K4ThO4 (C2/m, monoclinic) by DFT-PBEsol → conventional cell volume 370.6 Å³, number of atoms in the cell 18
LaPd2Rh2Hg (Imm2, orthorhombic) by DFT-r2SCAN → conventional cell volume 220.0 Å³, number of formula units Z 2